{"formula": "B-type terbium disilicate (010) surface", "case": "terminated by O (out of 3 O), with O, 2 O (out of 3 O) and Si beneath, from the bulk band edges", "xc": "HSE06", "remark": "4f levels left out", "E_vac − E_VBM [eV]": 8.39}
{"formula": "delta-germanium disulfide (110) surface", "sg": "I4_1/acd", "case": "terminated by half a plane of S, with GeS beneath, from the bulk band edges", "xc": "r²SCAN+rVV10", "E_vac − E_VBM [eV]": 6.72}